{"formula": "O4 Pt1 Sr2", "sg": "No. 142", "xc": "r²SCAN", "remark": "has imaginary modes", "ε_inf": 6.44, "n": 2.54, "birefringence": 0.441, "below-gap reflectance": 0.189, "electronic polarisability [Å³ per formula unit]": 15.1, "highest LO frequency of the IR-active modes [cm⁻¹]": 707}
{"formula": "TbRhO3", "sg": "Pnma", "xc": "r²SCAN", "ε_inf": 8.45, "ionic part of the relative permittivity": 8.55, "n": 2.91, "birefringence": 0.208, "below-gap reflectance": 0.238, "electronic polarisability [Å³ per formula unit]": 9.76}
{"formula": "CdCl2-type cobalt(II) chloride", "sg": "No. 166", "case": "geometry from r2SCAN plus rVV10 nonlocal correlation", "xc": "HSE06", "remark": "on the structure from r²SCAN+rVV10", "ε_inf": 3.44}
{"formula": "Bi1 F5 N2", "sg": "No. 71", "xc": "r2SCAN and r2SCAN+rVV10", "ε_inf": 2.15, "ionic part of the relative permittivity": 2.42, "n": 1.47, "birefringence": 0.031, "below-gap reflectance": 0.036, "electronic polarisability [Å³ per formula unit]": 9.06}
{"formula": "Au2 Mg1 O4", "sg": "No. 88", "xc": "r²SCAN", "remark": "has imaginary modes", "ε_inf": 6.78, "n": 2.60, "birefringence": 0.323, "below-gap reflectance": 0.198, "electronic polarisability [Å³ per formula unit]": 13.0, "highest LO frequency of the IR-active modes [cm⁻¹]": 675}
{"formula": "manganous phosphate", "sg": "No. 14", "xc": "HSE06", "ε_inf": 2.91, "n": 1.71, "birefringence": 0.021, "below-gap reflectance": 0.068, "electronic polarisability [Å³ per formula unit]": 14.6}
{"formula": "Ba2 Br1 Cu1 O2", "sg": "No. 166", "xc": "r2SCAN and r2SCAN+rVV10", "ε_inf": 3.65, "ionic part of the relative permittivity": 4.32, "n": 1.91, "birefringence": 0.076, "below-gap reflectance": 0.098, "electronic polarisability [Å³ per formula unit]": 17.2}
{"formula": "Cr1 Mn2 O5", "sg": "No. 13", "xc": "HSE06", "ε_inf": 6.87, "n": 2.62, "birefringence": 0.190, "below-gap reflectance": 0.200, "electronic polarisability [Å³ per formula unit]": 12.6}
{"formula": "Ba1 In1 O4 Y1", "sg": "No. 14", "xc": "HSE06", "ε_inf": 3.87, "n": 1.97, "birefringence": 0.021, "below-gap reflectance": 0.106, "electronic polarisability [Å³ per formula unit]": 12.5}
{"formula": "Bi1 O6 V1 Zn2", "sg": "No. 2", "xc": "r²SCAN", "ε_inf": 4.60, "ionic part of the relative permittivity": 10.2, "n": 2.15, "birefringence": 0.070, "below-gap reflectance": 0.133, "electronic polarisability [Å³ per formula unit]": 16.9}
{"formula": "Al1 As3 Ba3", "sg": "No. 64", "xc": "HSE06", "ε_inf": 7.97, "n": 2.82, "birefringence": 0.127, "below-gap reflectance": 0.227, "electronic polarisability [Å³ per formula unit]": 37.9}
{"formula": "zircon gadolinium vanadate", "xc": "PBEsol+U", "ε_inf": 4.50, "ionic part of the relative permittivity": 7.87, "n": 2.12, "birefringence": 0.215, "below-gap reflectance": 0.129, "electronic polarisability [Å³ per formula unit]": 10.5}
{"formula": "SrCaZnSbAs", "sg": "Cmc21", "xc": "r2SCAN and r2SCAN+rVV10", "ε_inf": 9.70, "ionic part of the relative permittivity": 7.05, "n": 3.11, "birefringence": 0.110, "below-gap reflectance": 0.264, "electronic polarisability [Å³ per formula unit]": 23.8}
{"formula": "K3GaS3", "sg": "P21/c", "xc": "r²SCAN", "ε_inf": 3.40, "frequency of the lowest Γ-point optical mode [cm⁻¹]": 25, "highest optical phonon frequency for q → 0 including the nonanalytic term [cm⁻¹]": 386, "mean wavenumber of the polar vibrational modes [cm⁻¹]": 60}
{"formula": "Be1 S2", "sg": "No. 113", "xc": "HSE06", "ε_inf": 3.79, "frequency of the lowest Γ-point optical mode [cm⁻¹]": 184, "highest optical phonon frequency for q → 0 including the nonanalytic term [cm⁻¹]": 643}